DFT results

- Al4Se3 (Pnnm, No. 58): r2SCAN+rVV10 density 3.77 g/cm³, energy above competing phases 255 meV/atom, cohesive energy 3.75 eV/atom